r2SCAN predicts that intermetallic Pd9Cu2Au (P4/mmm) has a spin polarisation at Fermi level of -3 %.